Sn-119 Mossbauer data on Au7GaSn2Sb2 [I4/mmm] was studied in r²SCAN, where its Sn isomer shift relative to CaSnO3 or SnO2 equals 2.23 mm/s, its tin quadrupole splitting Δ equals 1.21 mm/s, its Sn-site V_zz equals -14.6 ×10²¹ V/m² and its quadrupole asymmetry parameter for tin equals 0.00.